AsBaCaCl (R3m, No. 160) by r2SCAN+rVV10 -> volume 31.0 Å³/atom
Bi2Sb4Se3Te6 (Cm), sheet, 2 layers by TM (remark: doubtful) -> CBM depth below vacuum 4.50 eV